According to r2SCAN meta-GGA, D03 Co3Fe has a bulk modulus B0 of 204 GPa.
At the r2SCAN meta-GGA level, SnAg2Sr2 (space group P4/mbm, #127) shows an interband imaginary permittivity ε″ at 0.5 eV of 77, an interband imaginary permittivity ε″ at 0.75 eV of 56, an interband imaginary permittivity ε″ at 1 eV of 21, an interband imaginary permittivity ε″ at 1.25 eV of 15, an interband imaginary permittivity ε″ at 1.5 eV of 16 and an interband imaginary permittivity ε″ at 2 eV of 13.
According to r2SCAN with HSE06 band edges, a platinum-on-lanthanum antisite in double perovskite PtMgLa2O6 (in the growth that favours it most) has a defect formation energy E^f for a mid-gap Fermi level of 2.36 eV.
According to HSEsol, a (001)-oriented surface of CuBaAs (space group P213, #198) (13.2 Å film) has a computed minimum direct band gap of 1.503 eV.
At the r2SCAN meta-GGA level, Ni4Y3Si4 (space group Immm, #71) shows a PDOS(EF) of yttrium 4d orbitals per eV per atom of Y of 0.69, a PDOS(EF) of nickel 3d orbitals per eV per atom of Ni of 0.59 and a PDOS(EF) of silicon 3p orbitals per eV per atom of Si of 0.41.
According to r2SCAN meta-GGA, HoScO2Se (space group P21/m) has an effective mass mn* for electrons 10° away from the c axis of 0.59 m_0, an electron effective mass at 10° from the normal to the bc plane of 0.95 m_0 and an electron effective mass along b of 1.0 m_0.
At the r2SCAN meta-GGA level, Zn3Rh2Ca3 (space group Cmcm, #63) shows a perceptual lightness L* of 79, a redness (a*) of -1, a color parameter b* of 1 and a C* of 2.
At the HSE06 hybrid DFT level, the complex formed by silicon at the indium position and gallium at the indium position in c-indium oxide (remark: shallow levels aren't counted) shows an upper limit of the stable charge-state range of 2 e and a lowest charge at which the defect is stable of 1 e.
At the r2SCAN+rVV10 level, K3BS3 (space group P21/c, #14) shows a shear modulus of elasticity of 9.6 GPa, a Young's modulus of elasticity of 24.9 GPa, a ν of 0.30, a mass density of 2.10 g cm⁻³, a bulk modulus of 18.8 GPa and a universal anisotropy factor AU of 1.5.
At the r2SCAN+rVV10 with HSE06 band edges level, cubic CoCr2O4 (111) on top of hexagonal MoTe2 (0001) shows a valence band discontinuity ΔEv (positive if higher in CoCr2O4) of -1.16 eV and a conduction band discontinuity ΔEc (positive if higher in CoCr2O4) of 1.48 eV.
According to r2SCAN+rVV10 and r2SCAN, CaSr2P4 (space group Fdd2, #43) has a maximum longitudinal piezoelectric stress coefficient of 0.11 C/m2, a piezoelectric coefficient d33 maximized over crystal orientation of 1.7 pC/N, a largest piezoelectric shear constant d of 4.1 pC/N, a hydrostatic d coefficient magnitude of 1.1 pC/N, a piezoelectric voltage constant g33 maximized over crystal orientation of 12.1 mV m/N and a largest electromechanical coupling k_t² of 0.1 %.
At the HSE06 + SOC level, In0.1875Ga0.8125As0.75P0.25/AlGaAs (Al content 81.25%), strained to GaAs (001) shows a conduction band discontinuity ΔEc (positive if higher in Al0.8125Ga0.1875As) of 0.251 eV, a valence band discontinuity ΔEv (positive if higher in In0.1875Ga0.8125As0.75P0.25) of 0.402 eV, a computed energy gap of In0.1875Ga0.8125As0.75P0.25 of 1.314 eV and a computed energy gap of Al0.8125Ga0.1875As of 1.967 eV.
According to r2SCAN+U, a (110)-oriented surface of HfMnLi2O4 (space group P4122, #91) has a VBM depth below vacuum of 4.2 eV.
At the r2SCAN meta-GGA level, ZnCu2MgSr (space group Imm2, #44) shows a volume-normalized absorption cross section of a small nanosphere in water (400–700 nm) of 29 μm²/μm³ and a volume-normalized absorption cross section of a small nanosphere in water (700–1350 nm) of 3.3 μm²/μm³.
At the BEEF-vdW level, nickel selenide (space group R-3m, #166) (on the lattice of NiTe) shows a lowest Γ-point phonon frequency excluding acoustic modes (imaginary reported as negative) of 81.84 cm-1.
At the HSE06 hybrid DFT level, Ti vacancy in Sr2CaTi3O9 (space group Pm) (site 2c at 0.5 0.25 0.01) (remark: further charges may be stable) shows a (+2/0) defect level above the top of the valence band of 0.98 eV, a (+2/0) defect level below the bottom of the conduction band of 2.73 eV, a (0/-4) defect level above the top of the valence band of 1.45 eV and a (0/-4) defect level below the bottom of the conduction band of 2.26 eV.
According to r2SCAN meta-GGA, BaSrCa2In2 (space group P-3m1) has an electronic DOS at the Fermi energy of 0.77 per eV per atom.
At the r2SCAN meta-GGA level, CuAuS (space group Cmcm, #63) shows a lowest Γ-point phonon frequency excluding acoustic modes (imaginary reported as negative) of 42.19 cm-1.
At the PBEsol+DMFT level, Pt2TiS3Se3 (space group Cm, #8) (-2.25% biaxial strain in the (001) plane, other dimensions held) shows a computed VBM–CBM gap of 0.5 eV.
According to r2SCAN meta-GGA, Pd6NiV (space group P4/mmm, #123) has a plasma frequency ωp of 3.40 eV, an RMS Fermi velocity of 2.61 ×10⁵ m/s, a figure of merit ρ0λ of 12.5 ×10⁻¹⁶ Ω m², a min. plasma freq. of 2.66 eV, a maximum plasma energy ħω_p of 3.71 eV and a product of resistivity and electron mean free path along the most favourable axis of 10.7 ×10⁻¹⁶ Ω m².
At the DFT (PBEsol) level, hcp erbium shows an effective isotropic shear modulus μ of 30.8 GPa, a polycrystalline Young's modulus E of 75.6 GPa, an aggregate Poisson's ratio of 0.227, a C11 of 85.5 GPa, a C12 of 24.4 GPa and a C13 of 25.5 GPa. In experiments on it, the shear modulus is 29.6 GPa (low reliability), the Young's modulus is 73.1 GPa (polycrystal, 298 K), the Poisson's ratio is 0.238 (derived from other measured elastic data), the C11 is 83.88 GPa (hcp, 300 K, adiabatic), the C12 is 30.5 GPa (hcp, single crystal, 298 K, adiabatic) and the C13 is 22.7 GPa (hcp, single crystal, 298 K).
According to r2SCAN meta-GGA, a (101)-oriented surface of Ti2Si (space group I4/mcm, #140) has a surface formation energy of 2.3 J/m^2.
According to r2SCAN meta-GGA, ZrTa2AlC2 (space group P63/mmc) has an average interband ε₂ between 800 and 2500 nm of 23.
At the r2SCAN+rVV10 and r2SCAN level, InAgGeS4 (space group I-4, #82) (remark: signs depend on the cell's orientation) shows a piezoelectric strain tensor component d14 of -10.6 pC/N, a piezoelectric strain tensor component d15 of -3.3 pC/N, a piezoelectric strain tensor component d31 of 3.7 pC/N and a piezoelectric strain tensor component d36 of -21.4 pC/N.
At the ensemble Monte Carlo (on r2SCAN's valleys corrected by HSE06, with an input set by hand) level, GaZnAgSe3 (space group Cm, #8) (bands: hse06, direction: fastest, kelvin: 300, field: 100, length: 50, height: 0.56) (remark: with an input chosen by hand) shows a peak electron drift velocity of 1.79 10⁷ cm/s, an E-field to attain 90% of max. electron velocity of 13 kV/cm, an electron peak-velocity field of 18 kV/cm, a percentage fall in electron velocity from its maximum on doubling the field of 27 %, a drift velocity of electrons in an electric field of 100 kV/cm of 0.97 10⁷ cm/s and a mean electron energy ⟨E⟩ (F = 100 kV/cm) of 0.844 eV.
At the r2SCAN meta-GGA level, Zn5Cu7La (space group Imm2, #44) shows an interband imaginary permittivity ε″ at 3 eV of 9.0 and an interband imaginary permittivity ε″ at 5 eV of 6.3.
According to HSE06 + SOC, Hg0.1875Cd0.8125S0.75Te0.25/In0.0625Al0.1875Ga0.75Sb, strained to GaSb (110) has a valence band discontinuity ΔEv (positive if higher in Hg0.1875Cd0.8125S0.75Te0.25) of -1.286 eV, a computed energy gap of Hg0.1875Cd0.8125S0.75Te0.25 of 1.065 eV and a computed energy gap of In0.0625Al0.1875Ga0.75Sb of 0.765 eV.
According to HSE06 hybrid DFT, CuZn2SbSe4 (space group I-42m) has a computed smallest direct band-gap energy Eg,dir of 1.65 eV, a computed band gap in the presence of spin-orbit coupling of 0.85 eV and a computed direct gap Eg,dir with spin-orbit coupling included of 1.50 eV.
According to r2SCAN meta-GGA, Sr2CuH2Se4O12 (space group P-1, #2) has an elastic constant C45 of -0.3 GPa, an elastic constant C46 of 1.9 GPa and an elastic constant C56 of 6.1 GPa.
According to r2SCAN+rVV10, SeO2 (space group P212121) (at 300 K) has a phononic part of the thermal conductivity of 2.0 W/m·K, an isotopically pure lattice thermal conductivity of 2.0 W/m·K, a phonon thermal conductivity κph in grains of size 100 nm of 1.7 W/m·K, a thermal diffusivity of the lattice of 0.92 mm²/s, a ρc_v of 2.21 MJ/(m³ K) and an anharmonic linewidth/frequency (heat-capacity-weighted, %) of 3.9.
At the HSE06 hybrid DFT level, CuGeP2 (space group I-42d) shows a lowest Γ-point phonon frequency excluding acoustic modes (imaginary reported as negative) of 98.76 cm-1.
According to r2SCAN meta-GGA, Zn3Au4AgBa2 (space group P-4m2, #115) has a PDOS(EF) of barium 5d orbitals per eV per atom of Ba of 0.60, a PDOS(EF) of silver 4d orbitals per eV per atom of Ag of 0.033, a PDOS(EF) of gold 5d orbitals per eV per atom of Au of 0.056 and a PDOS(EF) of zinc 3d orbitals per eV per atom of Zn of 0.005.